compound & symmetry & case & functional & remark & result \\
\hline
ZrS2 & - & sheet & DFT-HSE06 & - & ionization energy 7.06 eV \\
BaCa2MoO6 & R-3 & - & DFT-r2SCAN & - & field gradient Vzz (O) -0.90 ×10²¹ V/m²; field gradient's asymmetry (O) 0.98; quadrupole coupling size (O) 0.556 MHz; highest NQR line (O) 0.148 MHz \\
Mn3VO4 & Cmmm & - & r2SCAN+U & - & bulk modulus 167 GPa \\
VMo3 & Immm & (010)-oriented surface, 10.9 Å thick film & DFT-HSE06 & doubtful: it includes the strain energy of another functional's geometry & surface energy 3.26 J/m2 \\
BeSiAsP & I2_12_12_1 & electrons in the conduction band & r2SCAN with spin–orbit coupling & - & Seebeck coefficient at 600 K (doping 1e+18 per cm³) -485 μV/K; Seebeck coefficient at 600 K (doping 1e+19 per cm³) -292 μV/K; Seebeck coefficient at 600 K (doping 1e+20 per cm³) -141 μV/K; Seebeck coefficient at 600 K (doping 1e+21 per cm³) -69 μV/K \\
La4Ag3Zn & P4/mmm & - & DFT-r2SCAN & - & nearest neighbours (La–Zn) 3.24 Å; nearest neighbours (La–Ag) 3.30 Å \\
Ba2TeSe2 & I4/mmm & p-type transport & HSE06 with spin–orbit coupling & - & highest power factor over relaxation time (300 K) 23 ×10¹⁰ W/(m K² s); highest power factor over relaxation time (600 K) 44 ×10¹⁰ W/(m K² s); highest power factor over relaxation time (900 K) 56 ×10¹⁰ W/(m K² s) \\
YNiGa3 & Pnma & (101) surface, slab: large & DFT-r2SCAN & - & adsorption energy of O by r2SCAN -2.13 eV \\
Ba2SrAl2Si2 & Immm & - & DFT-r2SCAN & - & permittivity at 633 nm (ε1) 7.3; permittivity at 633 nm (ε2) 14 \\
ordered In0.625Ga0.375N & C222 & - & DFT-r2SCAN & - & mean electron mass 0.23 m_e \\
Fe9Ge & C2/m & NSP calculation & BEEF-vdW & doubtful: the cells may differ in a second way, such as a distortion that only some of them made, so their differences needn't come from the stated change & density of states within about 0.2 eV of the Fermi level 1.191 states/eV per atom \\
MnRuNiAl & F-43m & - & SCAN+rVV10 & - & calculated band gap 0.00 eV \\
Ti2NbMo3 & Cmmm & - & DFT-r2SCAN & - & width of hyperbolic range 0.00 eV; mean interband ε2 from 800 to 2500 nm 40 \\
Li3Cr2VO6 & C2/m & - & r2SCAN+U & - & electron density of states mass 19 m_e; effective density of conduction states at 300 K 2e+21 per cm³; distance to the next conduction band of its spin 0.82 eV; hole mass 5.3 m_e; hole density of states mass 11 m_e; effective density of valence states at 300 K 9.8e+20 per cm³ \\
SrHfO3 & Pnma & missing O atom, multiplicity 4, Wyckoff letter c, fractional position 0.48, 0.25, 0.57 & DD-RSH-CAM & further charges may be stable & transition level above valence band (+2/+1) 4.41 eV; transition level below conduction band (+2/+1) 2.80 eV; transition level above valence band (+1/0) 5.29 eV; transition level below conduction band (+1/0) 1.92 eV \\
CaCN2 & R-3m & P on the N site & r2SCAN with HSE06 band edges & further charges may be stable & zero phonon line (electron capture at charge +1) 3.93 eV; relaxation energy (electron capture at charge +1) 0.67 eV; mean phonon energy (electron capture at charge +1) 86 meV; lower bound on the Huang Rhys factor (electron capture at charge +1) 7.8; classical barrier to nonradiative capture (electron capture at charge +1) 3.96 eV; emission peak if radiative (electron capture at charge +1) 3.26 eV \\